First-principles data

crystal  space group  system  functional  remark  result
L12 TaCo3  Pm-3m  +0.75% biaxial strain in the (001) plane  hybrid DFT (HSE06)  -  lowest optical-branch frequency at the BZ center (negative for an imaginary mode) 174.6 cm⁻¹
AuPtSr8  No. 12  -  r2SCAN+SOC  -  V/N 47.5 Å³ per atom
Cu3RhHf2  No. 99  -  DFT (r2SCAN)  -  V/N 15.2 Å³ per atom
amorphous Si57B25P18 oxide  -  -  r2SCAN with HSE06's shift  a learned potential made the glass  theoretical Tauc-plot optical bandgap 7.895 eV; refractive index (633 nm) 1.470